Calculated properties

formula, symmetry, functional, result
RbNaAl2Te4, C2/c, r²SCAN+rVV10, unit cell volume (64 atoms) 2225 Å³; volume per atom 34.76 Å³
trigonal ScAl2N3, "P3m1, #156", PBEsol, cell volume 70.14 Å³; number of atoms in the cell 6
Mg2Ni2PtZn5, P4/mbm, r2SCAN, conventional cell volume 285.2 Å³; number of formula units Z 2
rhombohedral GeVN2, "R-3m, #166", PBEsol, "unit cell volume (hexagonal axes, 12 atoms) 117.7 Å³"